Simulation summary

formula, functional, remark, result
L10 TiGa, r2SCAN meta-GGA, -, worst-axis ρ0λ 12.7 ×10⁻¹⁶ Ω m²
non-crystalline Ti0.62Nb0.24La0.14O2.05, r2SCAN+rVV10, a learned potential made the glass, harmonic heat capacity at 100 K 0.209 J/(g K); harmonic heat capacity at 150 K 0.327 J/(g K); harmonic heat capacity at 200 K 0.419 J/(g K); harmonic heat capacity at 250 K 0.489 J/(g K); harmonic heat capacity at 300 K 0.540 J/(g K); harmonic heat capacity at 400 K 0.607 J/(g K)